Task: estimate the r2SCAN+U result for Mn2Fe3W(PO4)6 (R3).
Answer: volume of the conventional unit cell (hexagonal axes) 1347 Å³ and number of atoms in the cell 108